We ran HSE06+SOC on WMo<sub>2</sub>Te<sub>4</sub>Se<sub>2</sub> in No. 156 and found that its intrinsic thermopower at 600 K with a scattering rate proportional to the density of states is -568 μV K⁻¹ and its intrinsic thermopower at 900 K with a scattering rate proportional to the density of states is -418 μV K⁻¹.
When Ag<sub>6</sub>SiO<sub>4</sub>(SeO<sub>4</sub>) in No. 141 is calculated with HSE06+SOC, the intrinsic thermopower at 600 K with a scattering rate proportional to the density of states is -593 μV K⁻¹ and the intrinsic thermopower at 900 K with a scattering rate proportional to the density of states is -438 μV K⁻¹.
We ran HSE06+SOC on WC-type NbN and found that its intrinsic thermopower at 300 K with a scattering rate proportional to the density of states is 75 μV K⁻¹, its intrinsic thermopower at 600 K with a scattering rate proportional to the density of states is 61 μV K⁻¹ and its intrinsic thermopower at 900 K with a scattering rate proportional to the density of states is 45 μV K⁻¹.
When Ag<sub>2</sub>GeS<sub>3</sub> in No. 9 is calculated with r2SCAN+SOC (remark: The undoped crystal's own electrons and holes change the coefficient by 10 μV/K or more up to 10¹⁹ per cm³ at 900 K, and the second set's often at heavier doping and lower temperature too. Those values, of which some even have their sign reversed, hang on the gap, and on giving electrons and holes the same relaxation time. r2SCAN usually makes a gap too narrow. HSE06 gives these bands a gap of 1.54 eV), the intrinsic thermopower at 600 K with a scattering rate proportional to the density of states is -682 μV K⁻¹ and the intrinsic thermopower at 900 K with a scattering rate proportional to the density of states is -433 μV K⁻¹.
When Al<sub>8</sub>SbAs<sub>7</sub> in No. 216 is calculated with r2SCAN+SOC, the intrinsic thermopower at 600 K with a scattering rate proportional to the density of states is -904 μV K⁻¹ and the intrinsic thermopower at 900 K with a scattering rate proportional to the density of states is -613 μV K⁻¹.
We ran r2SCAN+SOC on InS in No. 166 and found that its intrinsic thermopower at 600 K with a scattering rate proportional to the density of states is -952 μV K⁻¹ and its intrinsic thermopower at 900 K with a scattering rate proportional to the density of states is -645 μV K⁻¹.
When hexagonal GeSb<sub>2</sub>Te<sub>4</sub> is calculated with HSE06+SOC, the intrinsic thermopower at 300 K with a scattering rate proportional to the density of states is 134 μV K⁻¹ and the intrinsic thermopower at 600 K with a scattering rate proportional to the density of states is 69 μV K⁻¹.
We ran r2SCAN+SOC on BaScS2F in P4/mmm and found that its intrinsic thermopower at 900 K with a scattering rate proportional to the density of states is -455 μV K⁻¹.